Calculated properties

Calculations on monoclinic La₂Si₂O₇ (011) covered by monoclinic XeF₄ (102̄) with r2SCAN+rVV10 yield an interface separation energy of 0.86 J/m², a shortest interatomic distance across the interface of 2.23 Å and an interface dipole potential of 3.03 eV.